DFT results

Sn<sub>3</sub>Ag<sub>2</sub>Sr (P6/mmm, #191) by HSE06 (remark: doubtful: it includes the strain energy of another functional's geometry) → ΔE<sub>f</sub> -0.23 eV/atom
PaTl<sub>3</sub>Br<sub>7</sub> (Cm, #8) by r²SCAN+rVV10 → ΔE<sub>f</sub> -1.27 eV/atom
europium(II) tungstate (EuWO<sub>4</sub>) (I4<sub>1</sub>/a, #88) by HSE06, corrected for spin-orbit coupling → ΔE<sub>f</sub> -2.65 eV/atom
Cu<sub>2</sub>Cs<sub>2</sub>Te<sub>7</sub>Se (P2<sub>1</sub>, #4) by r²SCAN+rVV10 → ΔE<sub>f</sub> -0.44 eV/atom